Computed values

## La3InS6 in P21212, at 600 K
r²SCAN results
median phonon MFP for thermal transport: 6.9 nm
v_median of heat-carrying phonons: 2.0 km/s
median heat-carrier lifetime: 3.8 ps

## Y2PbSnGe2 in Pmmn, (001) surface
the study of adsorption in HSE06 (starting from r2SCAN's structures) results
HSE06 adsorption energy of O: 0.67 eV

## SrB2O4 in Pbca
r²SCAN results
remark: without LO-TO splitting
ω_max(Γ): 1588 cm^-1

## Mg6SnO8 in Fm-3m
r²SCAN results
remark: doubtful
hole effective mass (harmonic mean over directions): 1.602 m₀

## Ru2OBr8 in C2/m
r2SCAN+rVV10 shifted to the HSE06 gap results
long-wavelength refractive index: 3.43
ε_inf: 11.7
optical anisotropy Δn in the long-wavelength limit: 2.465
refractive-index anisotropy at 589 nm: 1.638
photon energy hν at the 1 per micron onset of direct absorption: 1.00 eV

## BaAu3Si in R3m
HSE results
density of states within about 0.2 eV of the Fermi energy: 0.271 states/eV per atom

## CsTbS2 in P63/mmc
r2SCAN and r2SCAN+rVV10 results
highest infrared-active longitudinal optical mode frequency: 292 cm^-1

## K3NaHf2S6 in C2/m
r²SCAN results
mean atomic volume: 23.8 A^3/atom

## HfPd6Al5 in Immm
r²SCAN results
electron occupation of the 5d subshell per hafnium atom: 2.8
occupied Hf 5d band centre relative to EF: -3.66 eV
electron occupation of the 4d subshell per palladium atom: 9.3
occupied Pd 4d band centre relative to EF: -4.17 eV
electron occupation of the 3p subshell per aluminum atom: 2.2
occupied Al 3p band centre relative to EF: -4.09 eV

## Pb4ZrTi3O12 in I4mm, Tl incorporated on the Pb sublattice (TlPb), in the growth that favours it most
r2SCAN with HSE06 band edges results
remark: further charges may be stable
defect formation energy E^f for a mid-gap Fermi level: 0.10 eV

## InNpI6 in C2
r2SCAN+rVV10 results
total magnetic moment per atom: 0.00 μB per atom

## TiCu2Au in F-43m
r²SCAN results
ε2^inter(0.5 eV): 54
ε2^inter(0.75 eV): 50
ε2^inter(1 eV): 28
ε2^inter(1.25 eV): 22
ε2^inter(1.5 eV): 20
ε2^inter(2 eV): 14

## amorphous Hf0.54Al0.35Ba0.11O1.715
r²SCAN results
remark: a learned potential made the glass
static dielectric constant ε0: 14.5

## KInAl2Cl8 in R-3
r2SCAN+rVV10 results
CBM effective mass: 0.81 m₀

## Ni3Zn2As in R-3m
r²SCAN results
K0: 157 GPa

## MnSiO3 in P21/c
r2SCAN+U results
specific heat c at T = 300 K: 0.656 J/g·K

## MnFeGa in P4/mmm
r²SCAN results
K0: 109 GPa

## NiC2N4H2 in Pnnm
HSE results
computed smallest direct gap: 4.40 eV

## Ba6Au2Zn in Fmmm
r2SCAN+rVV10 results
EFG tensor eigenvalue Vzz for Zn: 0.99 ×10²¹ V/m²
Zn quadrupolar asymmetry parameter ηQ: 0.57
absolute value of the nuclear quadrupole coupling constant of zinc: 2.91 MHz
highest pure quadrupole resonance frequency of zinc: 0.826 MHz

## wurtzite AlAs in P63mc
evGW0 from r2SCAN results
lowest direct quasiparticle bandgap at the evGW₀ level: 2.98 eV
experiment: AlAs (zincblende, F-43m): smallest direct gap 3.0 eV

## CeYO2S in P3m1
r²SCAN results
total magnetic moment per atom: 0.20 μB per atom

## gamma-CuBr
LAK results
computed band gap: 0.96 eV
experiment: band gap 3.08 eV

## Rb2Hf3OF12 in R-3m, at 600 K
r²SCAN results
third- to second-order force ratio F3/F2 in percent at classical thermal displacements: 22
percent of heat-carrying phonon scattering due to four-phonon processes: 16
percentage contribution of tunneling to thermal conductivity: 55

## Y5P4O in I4
r²SCAN results
C16: -4.6 GPa